MgIn2Te4 (I4/m) / mBEEF / unit-cell volume (Z = 2) 521.5 Å³
B1 InP / GGA-PBEsol / unit cell volume 162.5 Å³ / number of formula units Z 4